Computed values

According to r2SCAN meta-GGA, Zr2PtGa (P21/m) has an absorption cross section per unit volume of a small sphere in water from 400 to 700 nm of 17 μm²/μm³ and an absorption cross section per unit volume of a small sphere in water from 700 to 1350 nm of 5.7 μm²/μm³.
At the r2SCAN meta-GGA level, Y3Ir9Sn3Si2 (P-62m) shows an absorption cross section per unit volume of a small sphere in water from 400 to 700 nm of 16 μm²/μm³ and an absorption cross section per unit volume of a small sphere in water from 700 to 1350 nm of 4.6 μm²/μm³.